Computed values

When Zn2BaF6 (space group P63/mcm) is calculated with r2SCAN, the formation energy from the elements is -3.1 eV atom⁻¹.
We ran PBE on LiCrSi2O6 (space group C2/c) and found that its formation energy from the elements is -2.5 eV atom⁻¹.
We ran r2SCAN on NaSmAu4 (space group F-43m) and found that its formation energy from the elements is -0.5 eV atom⁻¹.
When NbLiO2F2 (space group C2) is calculated with r2SCAN+rVV10, the formation energy from the elements is -3.1 eV atom⁻¹.
When MgRh6Sb4 (space group P-6m2) is calculated with r2SCAN, the formation energy from the elements is -0.5 eV atom⁻¹.
When V4LiO4F (space group P21/m) is calculated with r2SCAN+rVV10, the formation energy from the elements is -2.4 eV atom⁻¹.
When BeSc2BC2 (space group Imm2) is calculated with r2SCAN, the formation energy from the elements is -0.6 eV atom⁻¹.
We ran r2SCAN+rVV10 on ThLaI (space group P63mc) and found that its formation energy from the elements is -0.5 eV atom⁻¹.
We ran r2SCAN on CuSeCl7 (space group P1) and found that its formation energy from the elements is -0.5 eV atom⁻¹.
When Ni6SiSb (space group P4/mmm) is calculated with r2SCAN, the formation energy from the elements is -0.2 eV atom⁻¹.
We ran PBE on VNa3Cl6 (space group P21/c) and found that its formation energy from the elements is -1.6 eV atom⁻¹.
We ran PBE on Th3La2O9 (space group P-3m1) and found that its formation energy from the elements is -3.7 eV atom⁻¹.
We ran optB86b-vdW on AuAgCl2F2 (space group P21/c) and found that its formation energy from the elements is -0.8 eV atom⁻¹.
When CuFeSe2 (copper iron selenide) (space group Pna21) is calculated with r2SCAN, the formation energy from the elements is -0.4 eV atom⁻¹.
We ran r2SCAN+rVV10 on TaTl2CsTe4 (space group I-42m) and found that its formation energy from the elements is -0.6 eV atom⁻¹.
We ran PBEsol on RhPtO2 (space group R-3m) and found that its formation energy from the elements is -0.6 eV atom⁻¹.